{"compound": "Al₂SeF₄", "space_group": "Cmmm, no. 65", "method": "r2SCAN+rVV10", "density [g/cm³]": 3.72, "energy relative to competing phases [meV/atom]": 233, "cohesion energy [eV atom⁻¹]": 4.94}
{"compound": "Pr₂TiO₅", "space_group": "Pnma, no. 62", "system": "at T = 300 K", "method": "r2SCAN meta-GGA", "cubic anharmonic force as a percentage of the harmonic force at classical thermal displacements": 14, "percent 4-phonon contribution to τ⁻¹ of heat-carrying phonons": 6, "percent of lattice heat conduction due to interband phonon tunneling": 11}
{"compound": "ZrAl₄C₄", "space_group": "P3̄m1, no. 164", "method": "r2SCAN meta-GGA", "rms displacement of Zr along c at 298 K [Å]": 0.055, "298 K rms displacement ⟨u_⊥c²⟩^(1/2) of zirconium atoms [Å]": 0.053, "rms displacement of Al along c at 298 K [Å]": 0.061, "298 K rms displacement ⟨u_⊥c²⟩^(1/2) of aluminum atoms [Å]": 0.064, "rms displacement of C along c at 298 K [Å]": 0.062, "298 K rms displacement ⟨u_⊥c²⟩^(1/2) of carbon atoms [Å]": 0.061}
{"compound": "α-Ta(110) grown on cubic SiGe(110)", "method": "r2SCAN+rVV10", "remark": "this method failed a lab check: work of separation", "interfacial work of separation [J/m²]": 3.53}
{"compound": "Hf₂TiIr₃Zn₃", "space_group": "Cmcm, no. 63", "system": "(130) surface", "method": "r2SCAN meta-GGA", "surface energy γ [J/m²]": 1.76}
{"compound": "CaSc2ZrO6", "space_group": "R3", "system": "+3.6% shear strain between [11-20] and [0001]", "method": "GGA-PBEsol", "remark": "without LO-TO splitting", "ω_max(Γ) [cm⁻¹]": 652}
{"compound": "Y₅ZrIr₆", "space_group": "Cmmm, no. 65", "method": "r2SCAN meta-GGA", "Fermi-level DOS including spin-orbit effects [per eV per atom]": 0.38, "cohesive energy Ec including the spin-orbit interaction [eV atom⁻¹]": 6.21}
{"compound": "NbNi4", "space_group": "I4/m", "system": "on the lattice of NbPt4", "method": "MS1", "average DOS within approximately ±0.2 eV of the Fermi level [states/eV per atom]": 1.706}
{"compound": "C₈H₈ClNO₆", "space_group": "P1̄, no. 2", "system": "at 6 GPa", "method": "rVV10", "remark": "doubtful", "harmonic mean of the directional hole effective masses [m_0]": 2.948}
{"compound": "Pd₄Se", "space_group": "Fdd2, no. 43", "method": "r2SCAN meta-GGA", "shortest Pd–Se distance [Å]": 2.44}
{"compound": "Y₅Nb₂O₁₂", "space_group": "C2/m, no. 12", "system": "-2% (001) biaxial strain", "method": "PBEsol+DMFT", "largest persistent d-electron local moment in the paramagnet [Bohr magnetons]": 0.073, "max. d-shell μ_inst [Bohr magnetons]": 1.414, "quasiparticle mass enhancement": 1.143}
{"compound": "CoCuAl", "space_group": "I4mm", "method": "MACE-MPA-0 (machine-learned potential)", "shear modulus (VRH average) [GPa]": 64.18, "E_VRH [GPa]": 168.6, "C11 [GPa]": 188.3, "C12 [GPa]": 135.7, "C13 [GPa]": 131.5, "C33 [GPa]": 184.8}
{"compound": "chalcopyrite AgAlS2", "space_group": "I-42d", "system": "+2.4% biaxial strain in the (110) plane", "method": "PET-OMat-S (machine-learned potential)", "lowest zone-center optical phonon frequency (negative if imaginary) [cm⁻¹]": 33.46}
{"compound": "Sr₂Cu₂NpS₅", "space_group": "C2/m, no. 12", "method": "r2SCAN meta-GGA", "principal EFG component Vzz at the Sr site [×10²¹ V/m²]": 4.24, "(Vxx − Vyy)/Vzz at the Sr site": 0.07, "Sr quadrupolar coupling constant CQ (absolute value) [MHz]": 31.3, "maximum strontium nuclear quadrupole resonance (NQR) frequency [MHz]": 5.21, "principal EFG component Vzz at the Cu site [×10²¹ V/m²]": 1.99, "(Vxx − Vyy)/Vzz at the Cu site": 0.00}
{"compound": "La₄Bi₂N₂S", "space_group": "C2/m, no. 12", "method": "r2SCAN+rVV10", "B0 [GPa]": 43}
{"compound": "Ho₂GaSi", "space_group": "P2₁/m, no. 11", "method": "r2SCAN meta-GGA", "volume [Å³/atom]": 22.2}